Computed values

Compound & Space group & Theory & Remark & Bulk modulus B$_0$ [GPa] \\
\hline
Zr$_4$Co$_3$Ir & Pmmm & DFT (r2SCAN) & - & 151 \\
GaSbO$_3$ & R-3 & r2SCAN+rVV10 & - & 46 \\
LiYbMn$_2$P$_2$ & P-3m1 & DFT (PBEsol) & not the ground state; doubtful & 126 \\
YPd$_4$AgHg & Cmmm & DFT (r2SCAN) & - & 129 \\